DFT results

Sn substituting for Sb (site 2 of 4) in GaAl7As4Sb4 (space group R3m) (1 in 12) was studied in vdW-DF-cx (remark: doubtful: it includes the strain energy of another functional's geometry), where its ΔE_sub equals 0.68 eV. Substitutional Sc on the Ta site in TaTiMg (space group P4/nmm, No. 129) (1 in 8) was studied in r²SCAN+SOC (remark: doubtful: it includes the strain energy of another functional's geometry), where its ΔE_sub equals 0.63 eV. Cd substituting for Cu (site 2 of 4) in Pd2AuCu9 (space group P4/mmm) (1 in 36) was studied in PBEsol, where its ΔE_sub equals -0.12 eV. Substitutional Br on the I site (site 2 of 2) in BiInRb2I6 (space group R3, No. 146) (1 in 24) was studied in vdW-DF-C09 (remark: doubtful: it includes the strain energy of another functional's geometry), where its ΔE_sub equals -0.28 eV. Zn substituting for Rh in Rh2Pt9Au (space group P4/mmm) (1 in 4) was studied in vdW-DF2, where its ΔE_sub equals -1.21 eV. Substitutional Ta on the Ge site (site 2 of 2) in α-germanium(IV) nitride (1 in 12) was studied in r²SCAN (remark: doubtful), where its ΔE_sub equals -0.08 eV. Substitutional Pt on the Cu site in copper trifluoride (space group Im-3, No. 204) (1 in 8) was studied in PBEsol (remark: doubtful), where its ΔE_sub equals -0.76 eV. Within r²SCAN+rVV10, substitutional Li on the Ta site in tantalum(IV) sulfide (space group R-3m, No. 166) (1 in 8) is found to have a ΔE_sub of 1.26 eV.